Calculated properties

Within r2SCAN+rVV10, C9H14EuN3O10S3 (No. 2) is found to have a N 2p orbital occupancy per atom of 3.6, a normalized first moment of the occupied N 2p projected density of states about the VBM of -3.56 eV, a H 1s orbital occupancy per atom of 0.5, a normalized first moment of the occupied H 1s projected density of states about the VBM of -5.96 eV, a Eu 5d orbital occupancy per atom of 1.1 and a normalized first moment of the occupied Eu 5d projected density of states about the VBM of -4.17 eV.
Ta4AlC3 (P63/mmc) (at 600 K) was studied in r2SCAN (remark: metallic, and in good metals electrons carry most of the heat; by r2SCAN, their part is 15 W/(m K) at 300 K; the lattice part leaves out scattering by electrons, so may be too high), where its κL,a equals 20 W/(m·K), its b-axis lattice thermal conductivity equals 20 W/(m·K) and its phonon thermal conductivity parallel to c equals 5.5 W/(m·K).
Within r2SCAN with HSE06 band edges, a substitutional lithium impurity at the beryllium site in zinc beryllium selenide (Zn3BeSe4) (No. 215) (under the most favorable growth conditions for the defect) (remark: further charges may be stable) is found to have a formation energy at the VBM for charge state +1 of 1.65 eV, a formation energy at the VBM for charge state 0 of 0.98 eV and a formation energy at the VBM for charge state -1 of 1.15 eV.
As5 Sc6 Te1 (No. 12) was studied in r2SCAN, where its absorption cross section per unit volume of a small sphere in water from 400 to 700 nm equals 11 μm²/μm³ and its absorption cross section per unit volume of a small sphere in water from 700 to 1350 nm equals 4.4 μm²/μm³.
nickel(II) chromate (No. 12) was studied in HSE06, where its maximum absolute local magnetic moment on Ni (atomic-sphere integration) equals 1.70 μB. Measurements on NiCrO4 (orthorhombic, Cmcm) find an ordered moment of 1.28 μB (for Ni, 4.2 K).
Within r2SCAN, the W-Cu-Al compound WCuAl2 (No. 65) is found to have a G of 72.1 GPa, a Young's modulus of 189 GPa, a Poisson's coefficient ν of 0.31, a theoretical density of 8.71 g/cm3, a bulk modulus of 168 GPa and an elastic anisotropy (universal index) of 2.8.
Within r2SCAN, Sc4Pd2Cu (R-3m) is found to have a bulk elastic modulus of 92 GPa.
Within LDA, Mn2NiAl3 (P4/mmm) is found to have a density of electronic states g(E) within roughly 0.2 eV on either side of the Fermi level of 0.544 states/eV per atom, a degree of spin polarisation around EF of -42.62 % and a maximum atom-resolved spin moment of 1.895 μB.
the Mo-Pd-Ir compound Mo2Pd5Ir (No. 38) ([100], [001] shear strain component = +1.12%) was studied in PBEsol, where its wavenumber of the lowest-lying optical phonon at the Brillouin zone centre (negative if imaginary) equals 80.49 cm^-1.
Sr5(AsO4)3(O2) (P63/m) was studied in r2SCAN, where its mean Bader atomic volume of strontium equals 16.8 Å³, its mean Bader atomic volume of arsenic equals 7.8 Å³ and its mean Bader atomic volume of oxygen equals 15.5 Å³.
the Pd-Li-Sn compound Pd2LiSn (No. 225) was studied in r2SCAN+rVV10, where its formation energy per atom equals -0.65 eV atom⁻¹.
The (2 1 0) facet of barium silver telluride (BaAg2Te2) (No. 62) (outermost layer Te, subsurface Te and Ba) was studied in r2SCAN+rVV10, where its surface energy σ equals 0.57 J/m^2.
The (001) surface of Y3Zn4Ga4 (Immm) (ending in Ga over 2 Zn) was studied in r2SCAN, where its electron work function equals 4.45 eV.
C on N's site in Al7BN8 (Cm) (site 2a at 0.42 0 0.67) was studied in r2SCAN with HSE06 band edges (remark: further charges may be stable), where its 0–0 transition energy for electron capture starting from charge state 0 equals 3.03 eV, its average phonon energy for electron capture in charge state 0 equals 89 meV and its luminescence band maximum for radiative capture of an electron by the defect with charge 0 equals 2.31 eV.
The (10-10) surface of HfN (P63/mmc) (13.5 Å film) was studied in MS-B86bl, where its electron work function equals 3.69 eV. Experiment gives HfN (Fm-3m) a work function of 3.7 eV.
platinum silver silicide (Pt5AgSi) (No. 123) was studied in r2SCAN, where its CIE L* equals 84, its CIE a* equals -2, its CIELAB b* equals 5 and its C*ab equals 5.
magnesite (MgCO3) (R-3c) was studied in r2SCAN, where its u_rms,∥c(Mg, 298 K) equals 0.077 Å, its root mean square atomic displacement (Mg, ⊥ c, 298 K) equals 0.072 Å, its u_rms,∥c(C, 298 K) equals 0.072 Å, its root mean square atomic displacement (C, ⊥ c, 298 K) equals 0.065 Å, its u_rms,∥c(O, 298 K) equals 0.090 Å and its root mean square atomic displacement (O, ⊥ c, 298 K) equals 0.072 Å.
caesium sulphide (No. 225) was studied in HSE06+D3, where its calculated band gap equals 3.04 eV.
Within r2SCAN with HSE06 band edges, a substitutional aluminum impurity at the zirconium site in ordered Hf0.5Zr0.5O2 (No. 65) (under the most favorable growth conditions for the defect) is found to have an E_form (EF at midgap) of 0.50 eV.
iridium(III) fluoride (No. 167) (at a temperature of 600 K) was studied in r2SCAN, where its frequency ω at which the normalized cumulative κL of 100 nm grains reaches 50% equals 77 cm^-1 and its frequency ω at which the normalized cumulative κL of 100 nm grains reaches 90% equals 148 cm^-1.
Within r2SCAN+SOC, rubidium selenide (Rb2Se3) (No. 36) (remark: The undoped crystal's own electrons and holes change the coefficient by 10 μV/K or more up to 10¹⁹ per cm³ at 900 K, and the second set's often at heavier doping and lower temperature too. Those values, of which some even have their sign reversed, hang on the gap, and on giving electrons and holes the same relaxation time. r2SCAN usually makes a gap too narrow. HSE06 gives these bands a gap of 1.55 eV) is found to have a thermopower S (undoped, a direction, 600 K) of -771 μV/K, a thermopower S (undoped, a direction, 900 K) of -562 μV/K, a b-axis Seebeck coefficient αb (undoped, T = 600 K) of -283 μV/K, a b-axis Seebeck coefficient αb (undoped, T = 900 K) of -204 μV/K, a Seebeck coefficient Sc of the undoped material at 600 K of -561 μV/K and a Seebeck coefficient Sc of the undoped material at 900 K of -450 μV/K.
Within r2SCAN, Am(BF4)2 (C2/m) is found to have an absolute value of the spin moment μS at the Am site (SOC included) of 6.31 μB and a net spin moment μS from a spin-orbit calculation of 6.87 μB per formula unit.
Antisite sulfur on the mercury sublattice in ordered Mg0.5Hg0.5S (No. 156) (under the most favorable growth conditions for the defect) was studied in r2SCAN with HSE06 band edges (remark: further charges may be stable), where its formation energy at the VBM for charge state +3 equals 0.69 eV, its formation energy at the VBM for charge state +2 equals 0.33 eV, its formation energy at the VBM for charge state +1 equals 0.93 eV, its formation energy at the VBM for charge state 0 equals 1.85 eV, its formation energy at the VBM for charge state -1 equals 3.37 eV and its formation energy at the VBM for charge state -2 equals 4.72 eV.
scandium rhodium iridium boride (ScRhIr2B2) (No. 65) was studied in r2SCAN, where its total magnetic moment per atom equals 0.00 μ_B/atom.